Calculated properties

When PdFe (space group C2/m) is calculated with GGA-PBE, the total spin moment per formula unit is 3.19 μB. When orthorhombic SrGeN2 (space group P2_12_12_1, no. 19) is calculated with r2SCAN meta-GGA, the total spin moment per formula unit is 0.00 μB. We ran r2SCAN+rVV10 on orthorhombic Pb3EuSe4 (space group Cmmm, no. 65) (remark: the magnetic order is undecided) and found that its total spin moment per formula unit is 6.98 μB. We ran r2SCAN+rVV10 on rhombohedral Na3BiZnS4 (space group R3m, no. 160) and found that its total spin moment per formula unit is 0.00 μB.